Simulation summary

Q: What does r2SCAN meta-GGA give for FePt3Cu2 (space group Cmmm, orthorhombic)?
A: The hull distance is 14 meV atom⁻¹, the cohesive energy Ec is 5.18 eV/atom, the total density of states (TDOS) at EF is 0.37 per eV per atom, the γ_bare is 5.16 mJ/(mol K²), the density is 15.59 g cm⁻³ and the ΔHf (incl. SOC) is -0.247 eV/atom.

Task: estimate the r2SCAN meta-GGA result for Mg2GaSn (space group P4/mmm, tetragonal).
Answer: hull distance 105 meV atom⁻¹, cohesive energy Ec 2.48 eV/atom, total density of states (TDOS) at EF 0.35 per eV per atom, γ_bare 3.24 mJ/(mol K²), density 4.68 g cm⁻³ and ΔHf (incl. SOC) -0.099 eV/atom

Q: What does r2SCAN meta-GGA give for B11 TiAu (space group P4/nmm, tetragonal)?
A: The lowest ω_opt(Γ) (< 0 if imaginary) is 100.5 1/cm, the linear CTE α_avg (300 K) is 9.862 10⁻⁶/K, the Grüneisen constant γ at 300 K is 1.961, the heat capacity Cp at 300 K is 48.48 J/(mol K) and the S(298.15 K) is 71.08 J/(mol K).

Q: What does r2SCAN meta-GGA give for keithconnite (Pd20Te7)?
A: The hull distance is 0.0 meV atom⁻¹, the cohesive energy Ec is 3.91 eV/atom, the total density of states (TDOS) at EF is 0.47 per eV per atom, the γ_bare is 30.0 mJ/(mol K²), the density is 10.8 g cm⁻³ and the ΔHf (incl. SOC) is -0.271 eV/atom.

Q: What does r2SCAN+rVV10 give for VW4Se10 (space group R3m, rhombohedral)?
A: The isochoric molar heat capacity at 50 K is 82 J/(mol K), the isochoric molar heat capacity at 100 K is 210 J/(mol K), the isochoric molar heat capacity at 200 K is 316 J/(mol K), the isochoric molar heat capacity at 298 K is 346 J/(mol K), the isochoric molar heat capacity at 600 K is 368 J/(mol K) and the isochoric molar heat capacity at 1000 K is 372 J/(mol K).

Q: What does r2SCAN meta-GGA give for a-Fe–Co–Zr (53 at.% Fe, 34 at.% Co and 13 at.% Zr) (remark: a learned potential made the glass; some cells are partly ordered)?
A: The vibrational entropy (300 K) is 3.72 k_B per atom and the zero point energy EZP is 34.8 meV atom⁻¹.

Q: What does PBEsol+DMFT give for molybdenum oxide dibromide (MoOBr2) (space group C2/m, monoclinic) (biaxially strained by +1.2% in the (100) plane)?
A: The electronic specific-heat coefficient γ is 5.756 mJ/(mol K²).

Task: estimate the PBEsol+DMFT result for LaPd4Ga (space group Cmmm, orthorhombic).
Answer: electronic specific-heat coefficient γ 4.182 mJ/(mol K²)

Q: What does r2SCAN meta-GGA give for FeAm4OS6 (space group P63mc)?
A: The hull distance is 77 meV atom⁻¹, the cohesive energy Ec is 4.77 eV/atom, the total density of states (TDOS) at EF is 0.90 per eV per atom, the γ_bare is 25.4 mJ/(mol K²), the density is 8.40 g cm⁻³ and the ΔHf (incl. SOC) is -1.951 eV/atom.

Task: estimate the r2SCAN meta-GGA result for LaMg2Sn2 (space group P4/mmm, tetragonal).
Answer: hull distance 55 meV atom⁻¹, cohesive energy Ec 3.30 eV/atom, total density of states (TDOS) at EF 0.38 per eV per atom, γ_bare 4.55 mJ/(mol K²), density 5.26 g cm⁻³ and ΔHf (incl. SOC) -0.526 eV/atom

Q: What does r2SCAN meta-GGA give for YScSn (space group P4/nmm)?
A: The hull distance is 12 meV atom⁻¹, the cohesive energy Ec is 4.55 eV/atom, the total density of states (TDOS) at EF is 0.66 per eV per atom, the γ_bare is 4.71 mJ/(mol K²), the density is 5.27 g cm⁻³ and the ΔHf (incl. SOC) is -0.752 eV/atom.

Task: estimate the r2SCAN meta-GGA result for Y8InSn5 (space group I-4, tetragonal).
Answer: hull distance 39 meV atom⁻¹, cohesive energy Ec 4.50 eV/atom, total density of states (TDOS) at EF 0.54 per eV per atom, γ_bare 17.6 mJ/(mol K²), density 5.85 g cm⁻³ and ΔHf (incl. SOC) -0.817 eV/atom

Q: What does r2SCAN meta-GGA give for CaThGa3 (space group Cmcm, orthorhombic)?
A: The hull distance is 0.0 meV atom⁻¹, the cohesive energy Ec is 3.97 eV/atom, the total density of states (TDOS) at EF is 0.41 per eV per atom, the γ_bare is 4.80 mJ/(mol K²), the density is 6.75 g cm⁻³ and the ΔHf (incl. SOC) is -0.667 eV/atom.

Q: What does DFT (PBEsol) give for Mg3RhCd2 (space group P4/mmm, tetragonal)?
A: The lowest ω_opt(Γ) (< 0 if imaginary) is 69.48 1/cm, the linear CTE α_avg (300 K) is 19.24 10⁻⁶/K, the Grüneisen constant γ at 300 K is 1.792, the heat capacity Cp at 300 K is 146.40 J/(mol K) and the S(298.15 K) is 215.28 J/(mol K).

Q: What does r2SCAN meta-GGA give for Fe4Ir2GaSi (space group P-4m2, tetragonal)?
A: The hull distance is 22 meV atom⁻¹, the cohesive energy Ec is 5.37 eV/atom, the total density of states (TDOS) at EF is 0.52 per eV per atom, the γ_bare is 9.76 mJ/(mol K²), the density is 11.65 g cm⁻³ and the ΔHf (incl. SOC) is -0.311 eV/atom.

Task: estimate the PBEsol+DMFT result for NiAs-type molybdenum mononitride (MoN) (space group P63/mmc, hexagonal) (strained +5.4% in shear between [11-20] and [1-100]).
Answer: electronic specific-heat coefficient γ 2.526 mJ/(mol K²)

Task: estimate the r2SCAN meta-GGA result for Au3Ga2Bi2 (space group C2/m, monoclinic).
Answer: hull distance 59 meV atom⁻¹, cohesive energy Ec 3.00 eV/atom, total density of states (TDOS) at EF 0.25 per eV per atom, γ_bare 4.06 mJ/(mol K²), density 11.28 g cm⁻³ and ΔHf (incl. SOC) -0.075 eV/atom

Q: What does r2SCAN meta-GGA give for Y3Pt9GaB2 (space group P-3m1)?
A: The hull distance is 82 meV atom⁻¹, the cohesive energy Ec is 6.19 eV/atom, the total density of states (TDOS) at EF is 0.14 per eV per atom, the γ_bare is 5.0 mJ/(mol K²), the density is 13.69 g cm⁻³ and the ΔHf (incl. SOC) is -0.902 eV/atom.

Q: What does r2SCAN+rVV10 give for TlAg2PtCl8 (space group P-1)?
A: The hull distance is 82 meV atom⁻¹, the cohesive energy Ec is 2.84 eV/atom, the total density of states (TDOS) at EF is 0.26 per eV per atom, the γ_bare is 7.4 mJ/(mol K²), the density is 5.10 g cm⁻³ and the ΔHf (incl. SOC) is -0.724 eV/atom.

Q: What does PBEsol, harmonic, at constant volume give for double perovskite Ba2ScSbO6?
A: The PBEsol harmonic phonon heat capacity CV at 298 K is 204 J/(mol K).

Task: estimate the r2SCAN+rVV10 result for SrIn2P2 (space group P63/mmc).
Answer: S_vib at 50 K 21.5 J/(mol K), S_vib at 100 K 62.0 J/(mol K), S_vib at 200 K 127.0 J/(mol K), S_vib at 298 K 171.5 J/(mol K), S_vib at 600 K 255.5 J/(mol K) and S_vib at 1000 K 318.5 J/(mol K)

Q: What does r2SCAN+rVV10 give for Ba2Pd2GaAl (space group Ibam, orthorhombic)?
A: The hull distance is 91 meV atom⁻¹, the cohesive energy Ec is 3.93 eV/atom, the total density of states (TDOS) at EF is 0.64 per eV per atom, the γ_bare is 9.12 mJ/(mol K²) and the density is 6.03 g cm⁻³.

Q: What does r2SCAN meta-GGA give for MgAuIn (space group P-62m)?
A: The hull distance is 69 meV atom⁻¹, the cohesive energy Ec is 2.91 eV/atom, the total density of states (TDOS) at EF is 0.37 per eV per atom, the γ_bare is 2.61 mJ/(mol K²), the density is 9.11 g cm⁻³ and the ΔHf (incl. SOC) is -0.407 eV/atom.

Q: What does r2SCAN+rVV10 give for InSnSe (space group P-3m1, trigonal)?
A: The isochoric molar heat capacity at 50 K is 33.9 J/(mol K), the isochoric molar heat capacity at 100 K is 56.4 J/(mol K), the isochoric molar heat capacity at 200 K is 69.3 J/(mol K), the isochoric molar heat capacity at 298 K is 72.3 J/(mol K), the isochoric molar heat capacity at 600 K is 74.1 J/(mol K) and the isochoric molar heat capacity at 1000 K is 74.7 J/(mol K).